Calculated properties

When Sr3Sc4O9 (space group R3) is calculated with SOGGA, the mean electronic dielectric constant ε∞ is 4.435, the directionally averaged long-wavelength refractive index is 2.106 and the refractive index difference ne − no is 0.054. We ran PBEsol on Sr2LaTaO6 (space group R-3) and found that its mean electronic dielectric constant ε∞ is 4.477, its directionally averaged long-wavelength refractive index is 2.116 and its refractive index difference ne − no is -0.025.